Simulation summary

With HSE, we obtain for the strontium silver oxide SrAg2O2 [I4_1/amd] a calculated smallest direct band-gap energy Eg,dir of 2.67 eV and a calculated Eg^SOC of 2.65 eV.
With HSE, we obtain for YbBi2O4I [P4/mmm] a calculated smallest direct band-gap energy Eg,dir of 2.22 eV.
Calculations on C14H19ClO [P2_1/m] with HSE yield a calculated smallest direct band-gap energy Eg,dir of 4.15 eV and a calculated Eg^SOC of 4.15 eV.
Calculations on C5H6OS2 [Pna2_1] with HSE yield a calculated smallest direct band-gap energy Eg,dir of 4.03 eV and a calculated Eg^SOC of 3.97 eV.